Q: What does r²SCAN+rVV10 give for Sn₄Te₂SeS (P2/m)?
A: The 5s-projected local density of states at the Fermi level per eV per tin atom is 0.001, the 5p-projected local density of states at the Fermi level per eV per tin atom is 0.005, the 5s-projected local density of states at the Fermi level per eV per tellurium atom is 0.001, the 5p-projected local density of states at the Fermi level per eV per tellurium atom is 0.001, the 4p-projected local density of states at the Fermi level per eV per selenium atom is 0.001 and the 3p-projected local density of states at the Fermi level per eV per sulfur atom is 0.001.

Q: What does r²SCAN+rVV10 give for NpIBr₆ (C2/m)?
A: The distance to the convex hull is 62 meV per atom, the cohesive energy of the solid is 2.86 eV atom⁻¹, the crystal density is 4.46 g/cc and the formation energy per atom including spin-orbit coupling is -0.973 eV atom⁻¹.

Q: What does r²SCAN give for Ca4SeS3 (P2/c) (at 600 K)?
A: The grain-interior phonon thermal conductivity parallel to a at 100 nm grain size is 3.1 W/mK, the grain-interior phonon thermal conductivity parallel to b at 100 nm grain size is 2.9 W/mK and the κL along c in a single 100 nm grain is 3.3 W/mK.

Q: What does r²SCAN give for Ti₅WAl₂ (I4/mmm)?
A: The average Ti Bader charge is 0.86 e, the average W Bader charge is -2.52 e and the average Al Bader charge is -0.88 e.

Task: estimate the r²SCAN result for YMgIr (P6̄2m).
Answer: E_f -0.7 eV atom⁻¹

Q: What does r²SCAN give for KLi₂Bi₃S₆ (C2/m)?
A: The average K Bader charge is 0.79 e, the average Li Bader charge is 0.91 e, the average Bi Bader charge is 1.35 e and the average S Bader charge is -1.11 e.

Task: estimate the r²SCAN+rVV10 result for InGaAs₂(100) [zincblende (110)] on top of TiO₂(110) [P4₂/mnm].
Answer: work of separation W_sep 0.346 J/m², closest atomic contact across the interface 1.79 angstrom and dipole potential step across the interface -0.770 eV

Q: What does r²SCAN give for the (001) surface of Fe₂MnGa (I4/mmm) (top layer MnGa, then 2 Fe)?
A: The workfunction is 4.4 eV.